Calculated properties

r2SCAN+rVV10 gives La4BiTe7 (P-4m2, no. 115) a bulk modulus B_0 of 58 GPa.